Within DFT-r2SCAN, tetragonal Ca2C [P4/mmm] is found to have a r2SCAN resistivity of a square wire of width 8 nm at room temperature, including any spin-orbit correction of 35.9 micro-ohm cm, an electron Drude lifetime τ_D at room temperature from r2SCAN, with spin–orbit correction if any of 20.8 fs, a phonon-limited electrical resistivity at 77 K from the Ziman formula of 3.84 micro-ohm cm, a r²SCAN intraband plasma frequency with spin-orbit coupling correction, if any of 2.86 eV, a temperature coefficient of the phonon-limited resistivity at room temperature (r2SCAN, with any spin-orbit correction) of 0.387 % per K and a ratio of worst-direction to best-direction resistivity in r2SCAN, after any SOC correction of 2.62.
tetragonal SrCoSiH [P4/nmm] (spin-orbit: if heavy) was studied in DFT-r2SCAN, where its r2SCAN resistivity of a square wire of width 8 nm at room temperature, including any spin-orbit correction equals 46.6 micro-ohm cm.
tetragonal ScCoNiSi3 [I4/mmm] (spin-orbit: if heavy) was studied in DFT-r2SCAN, where its r2SCAN resistivity of a square wire of width 8 nm at room temperature, including any spin-orbit correction equals 45.6 micro-ohm cm.